Within r²SCAN, Bi13O20 [I23] is found to have a mean vibrational wavenumber of the Bi sublattice of 103 1/cm and a mean vibrational wavenumber of the O sublattice of 343 1/cm.
Ag6TaF12 [R-3] was studied in r²SCAN, where its centroid of the phonon DOS equals 190 1/cm, its equivalent Debye temperature for the first phonon frequency moment equals 365 K, its width of the widest forbidden frequency range between phonon bands equals 185 1/cm, its ZPVE equals 35.4 meV/atom and its specific heat at constant volume at 298 K equals 0.406 kJ/(kg K).
BaSr2Te3 [P-3m1] was studied in r2SCAN+rVV10, where its mean vibrational wavenumber of the Ba sublattice equals 85 1/cm, its mean vibrational wavenumber of the Sr sublattice equals 104 1/cm and its mean vibrational wavenumber of the Te sublattice equals 87 1/cm.
Within r²SCAN, As2O5 (diarsenic pentoxide) [P4_12_12] is found to have a mean vibrational wavenumber of the As sublattice of 323 1/cm and a mean vibrational wavenumber of the O sublattice of 504 1/cm.